Computed values

Compound  Space group  Theory  Remark  ΔH_mix relative to Pb3CdS4 (Pmmm) and Pb3CdTe4 (Pmmm) [meV atom⁻¹]
Pb3CdTe2S2  Pmmm  DFT (PBEsol)  doubtful: the cell and its end members may not have kept one structure  115.1